{"formula": "AlWMo2", "sg": "P4/mmm", "xc": "PBEsol+DMFT", "electronic heat capacity coefficient γ [mJ/(mol K²)]": 10.128}
{"formula": "CuPrO3", "sg": "R-3c", "xc": "PBEsol+DMFT", "electronic heat capacity coefficient γ [mJ/(mol K²)]": 4.250}
{"formula": "Al2Co3RhNi2", "sg": "Fmmm", "xc": "PBEsol+DMFT", "electronic heat capacity coefficient γ [mJ/(mol K²)]": 78.072}
{"formula": "Zn3Ti2Hf", "sg": "P4/mmm", "xc": "PBEsol+DMFT", "electronic heat capacity coefficient γ [mJ/(mol K²)]": 3.810}